DFT results

Crystal  Symmetry  Method  Result
Si7P3H13  R3, #146  DFT (r2SCAN)  unit-cell volume (hexagonal axes, Z = 3) 1601 Å³
B5AlAs2Sb4  P3m1, #156  DFT (r2SCAN)  conventional cell volume 217.9 Å³; number of atoms in the cell 12
BaPtSi3  I4mm, #107  DFT (r2SCAN)  conventional cell volume 197.3 Å³; number of formula units Z 2
Bi4SSeTe4  R3m, #160  rev-vdW-DF2  cell volume V (hexagonal axes) 962.9 Å³; number of formula units Z 3
Ni6Ga2N  Fm-3m, #225  vdW-DF3-opt1  unit-cell volume (36 atoms) 383.8 Å³
Mo3Rh  Pm-3n, #223  hybrid DFT (HSE06)  unit cell volume 119.8 Å³; number of atoms in the cell 8
AuInO2  P63/mmc, #194  MACE-MPA-0 (machine-learned potential)  cell volume (Z = 2) 124.5 Å³
hafnium oxide (HfO2)  C2/m, #12  r2SCAN+rVV10+SOC  cell volume V (18 atoms) 258.3 Å³; volume per atom 14.35 Å³
alpha-beryllium chloride  Ibam, #72  optB86b-vdW  unit cell volume (Z = 4) 261.1 Å³; volume per atom 21.76 Å³
Ti2NbAg4Au2In  P4/mmm  DFT (r2SCAN)  volume of the conventional unit cell (10 atoms) 177.2 Å³
hexagonal close-packed rubidium  -  DFT (r2SCAN)  unit cell volume (2 atoms) 191.0 Å³
Sr7CaMn4Fe4O24  R3m, #160  DFT (r2SCAN)  unit cell volume (hexagonal axes, 120 atoms) 1327 Å³; volume per atom 11.06 Å³
RbCuWO4  I-4  hybrid DFT (HSE06)  conventional cell volume (14 atoms) 275.4 Å³
Te2Se  P63mc, #186  r2SCAN+D3(BJ)  unit cell volume (Z = 2) 182.2 Å³; volume per atom 30.37 Å³
AlGa2P3  I-4m2, #119  CHGNet 0.3.0 (machine-learned potential)  cell volume 250.5 Å³; number of formula units Z 2; volume per atom 20.88 Å³
Cr5Ge3  I4/mcm, #140  r2SCAN0  unit-cell volume (32 atoms) 509.1 Å³; volume per atom 15.91 Å³